Computed values

Sn4SeS3 in Pm
functional: r2SCAN+rVV10
isochoric heat capacity (50 K): 82.4 J/(mol K)
isochoric heat capacity (100 K): 141.6 J/(mol K)
isochoric heat capacity (200 K): 180.8 J/(mol K)
isochoric heat capacity (298 K): 190.4 J/(mol K)
isochoric heat capacity (600 K): 197.6 J/(mol K)
isochoric heat capacity (1000 K): 198.4 J/(mol K)

FeNi5Pt2 in I4/mmm
functional: r2SCAN meta-GGA
energy above hull: 65 meV/atom
cohesive energy: 5.01 eV/atom
states at Fermi level: 0.80 per eV per atom
unenhanced Sommerfeld coefficient: 15.12 mJ/(mol K²)
density: 12.73 g/cm³
formation energy with spin-orbit coupling: -0.097 eV/atom

CrF3 in R-3c
functional: r2SCAN+U
isochoric heat capacity (50 K): 8.8 J/(mol K)
isochoric heat capacity (100 K): 30.8 J/(mol K)
isochoric heat capacity (200 K): 62.8 J/(mol K)
isochoric heat capacity (298 K): 78.8 J/(mol K)
isochoric heat capacity (600 K): 93.6 J/(mol K)
isochoric heat capacity (1000 K): 97.6 J/(mol K)
measured: heat capacity = 78.7 J/(mol K) (298 K)

Ca10(PO4)6S in P-3
functional: r2SCAN meta-GGA
isochoric heat capacity (50 K): 111 J/(mol K)
isochoric heat capacity (100 K): 324 J/(mol K)
isochoric heat capacity (200 K): 574 J/(mol K)
isochoric heat capacity (298 K): 713 J/(mol K)
isochoric heat capacity (600 K): 902 J/(mol K)
isochoric heat capacity (1000 K): 976 J/(mol K)